{"compound": "V5Si (110) surface", "space_group": "Cmmm, No. 65", "system": "outermost layer Si, subsurface V", "method": "r2SCAN meta-GGA", "workfunction [eV]": 4.79}